When Tm5Pt3 intermetallic [P63/mcm, hexagonal] is calculated with r2SCAN (remark: 4f levels left out), the calculated SOC-corrected band gap is 0.00 eV.
We ran AMSET without the carriers' screening of phonons (r²SCAN's bands fitted to HSE06's, with spin-orbit coupling) on PdSeS [P212121, orthorhombic] (temperature: 300, bands: hse06, carriers: electrons, doping: 19) and found that its AMSET thermopower at n = 10¹⁹ cm⁻³ and T = 300 K is -330 μV K⁻¹, its maximum n-type power factor at 300 K (AMSET) is 39.1 μW/(cm K²), its (S²σ)_max along the best-performing axis (n-type, T = 300 K, AMSET) is 61.0 μW/(cm K²), its n-type power factor anisotropy at 300 K (AMSET, best-axis peak over worst-axis value at the same doping) is 3.4 and its maximum n-type thermoelectric figure of merit at 300 K for an assumed κL is 0.81.